Computed values

Rb2HfBr6 (P63mc) | r2SCAN+rVV10, averaged at 300 K | average effective mass of holes: 2.32 m₀
Tl2Ti2O5 (C2/m) | r2SCAN, averaged at 300 K | average effective mass of holes: 1.86 m₀
LiSrSb (P-6m2) | r2SCAN, averaged at 300 K | average effective mass of holes: 0.521 m₀
indium selenide iodide (InSeI) (P3m1) | r2SCAN, averaged at 300 K | average effective mass of holes: 1.80 m₀
thallium antimony disulfide (TlSbS2) (C2/c) | a calculation of effective masses (r2SCAN on HSE06's structure, without spin-orbit coupling) | average effective mass of holes: 0.82 m₀ | conduction-band density of states effective mass: 2.19 m₀ | electron effective mass in the lightest direction: 0.34 m₀ | m*e along the heaviest axis: 1.86 m₀ | interband spacing to the next-higher band at the electron band edge: 1.23 eV | hole density-of-states effective mass: 1.45 m₀
In3SBr7 (P3m1) | r2SCAN+rVV10, averaged at 300 K | average effective mass of holes: 4.58 m₀
MgCd2MnTe4 (I-42m) | r2SCAN+rVV10, averaged at 300 K | average effective mass of holes: 0.94 m₀
mercury(II) orthoborate (Hg3(BO3)2) (R-3c) | r2SCAN, averaged at 300 K | average effective mass of holes: 4.28 m₀